First-principles data

Ge4As2Te7 in No. 166 was studied in r²SCAN+rVV10, where its volume of the unit cell (hexagonal axes, 39 atoms) equals 1055 Å³.